Computed values

Mn3Pt3Ni2 (P4mm) by SevenNet-0 (machine-learned potential) (remark: not the ground state) → volume of the conventional unit cell (Z = 1) 108.1 Å³
FeGa2Sn (Pccn) by r2SCAN → volume of the conventional unit cell 545.6 Å³, number of atoms in the cell 32, volume per atom 17.05 Å³
orthorhombic Fe1 H1 O2 (Fdd2, #43) by r2SCAN+U → volume of the conventional unit cell 528.0 Å³, number of atoms in the cell 64
Nb2W3Ta4 (P-3m1) by SevenNet-0 (machine-learned potential) → volume of the conventional unit cell (Z = 1) 157.0 Å³